When TiZnAl (space group P63/mmc) is calculated with DFT-LDA, the volume of the unit cell (Z = 2) is 88.03 Å³ and the volume per atom is 14.67 Å³. When Ta3Al3Fe2Zn4N12 (space group No. 7) is calculated with r2SCAN meta-GGA, the unit-cell volume (48 atoms) is 573.6 Å³. We ran DFT (PBEsol) on Pt3Co3FeMn (space group No. 166) and found that its volume of the unit cell (hexagonal axes) is 306.1 Å³ and its number of formula units Z is 3. When MoPt2-type Pt2V (space group No. 71) is calculated with rev-vdW-DF2, the volume of the conventional unit cell (Z = 2) is 87.07 Å³. When MoNi3 (space group P63/mmc) is calculated with GAM, the unit cell volume (Z = 2) is 95.38 Å³ and the volume per atom is 11.92 Å³. We ran DFT-LDA on Ag4Mg2La (space group No. 139) and found that its unit-cell volume (14 atoms) is 271.8 Å³. We ran r2SCAN meta-GGA on K4Ti2PO4F9 (space group No. 14) and found that its conventional cell volume (Z = 4) is 1229 Å³. We ran PET-OMat-S (machine-learned potential) on Pb3SnSSe2Te (space group No. 25) and found that its volume of the conventional unit cell is 240.8 Å³, its number of formula units Z is 1 and its volume per atom is 30.10 Å³.